Within DFT-r2SCAN, AgAuCl6 [R-3, rhombohedral] ((0001)-plane biaxial strain: -1.5%, cell clamped out of plane) is found to have a frequency of the lowest Γ-point optical mode (negative values denote imaginary frequencies) of 72.54 cm-1.
Within DFT-r2SCAN, BIrNi2Sc [P4/mmm, tetragonal] is found to have an imaginary dielectric function ε2 (interband only) at 3 eV of 14 and an imaginary dielectric function ε2 (interband only) at 5 eV of 8.8.
Within rSCAN, W [Fm-3m] is found to have an electronic density of states near the Fermi level (within about 0.2 eV) of 1.286 states/eV per atom and a Fermi-surface average of vF of 4.652 10⁵ m/s.
Br2Cl2Mo [C2/m, monoclinic] was studied in r²SCAN+U+rVV10, where its ⟨μ_spin(Mo)⟩ including induced moments equals 2 Bohr magnetons.